K3PtO2 in Pnnm by DFT-r2SCAN => modulus of the Pt atomic spin moment with SO coupling 0.32 Bohr magnetons, modulus of the O atomic spin moment with SO coupling 0.17 Bohr magnetons
CrFeIr6 in P4/mmm by DFT-r2SCAN => modulus of rigidity 186 GPa, E-modulus 464 GPa, Poisson ratio 0.25, mass per unit volume 19 g/cm³, bulk modulus 306 GPa, universal elastic anisotropy index 0.41
CsBiIn2Br6 in R3 by r2SCAN+rVV10 => 5p orbital population per Cs atom (occupied states) 6.0, occupied Cs 5p band centre relative to the VBM -8.69 eV, 6s orbital population per Bi atom (occupied states) 2.0, occupied Bi 6s band centre relative to the VBM -10.81 eV, 6p orbital population per Bi atom (occupied states) 2.0, 5s orbital population per In atom (occupied states) 1.9
LiN3·H2O in P63/mcm, CB electrons by r2SCAN + SOC => maximum S²σ/τ at 300 K 8.3 ×10¹⁰ W/(m K² s), maximum S²σ/τ at 600 K 19 ×10¹⁰ W/(m K² s), maximum S²σ/τ at 900 K 24 ×10¹⁰ W/(m K² s)
Ni5Cu in P-6m2, -1.5% biaxial strain in the (0001) plane by DFT-PBEsol => computed bandgap 0.00 eV
TmFe4Si2 in Pnnm by DFT-r2SCAN => site-projected moment m(Tm), neglecting 4f moments -0.10 Bohr magnetons, site-projected moment m(Si), neglecting 4f moments -0.07 Bohr magnetons
V5Sb4 in I4/m by DFT-r2SCAN => E_f -0.21 eV per atom
Ir3B2 in R-3c by DFT-r2SCAN => bulk modulus 310 GPa